tetragonal AgTiZr in I4mm, No. 107 | optB88-vdW | cell volume V 116.3 Å³ | number of formula units Z 2
Ni in Pm-3n | EAM (force field) | cell volume V 90.55 Å³ | number of atoms in the cell 8
tetragonal BaHgTe2 in I41/amd, No. 141 | r²SCAN+rVV10 | cell volume V (16 atoms) 594.6 Å³
tetragonal AuCs3I2 in I4/mmm, No. 139 | rev-vdW-DF2 | cell volume V 666.5 Å³ | number of formula units Z 2
Sr6Sn2NF in Fm-3m | r²SCAN+rVV10 | cell volume V (40 atoms) 1119 Å³
alpha-Ga2O3 in R-3c, No. 167 | PET-MAD-S 1.6 (machine-learned potential) | cell volume V (hexagonal axes, 30 atoms) 289.9 Å³
rhombohedral CoO2Pt in R-3m, No. 166 | CHGNet 0.3.0 (machine-learned potential) | cell volume V (hexagonal axes, 12 atoms) 128.9 Å³ | volume per atom 10.74 Å³
tetragonal Co3Fe4Pd in I41/amd, No. 141 | PET-OMat-S (machine-learned potential) | cell volume V (Z = 4) 389.3 Å³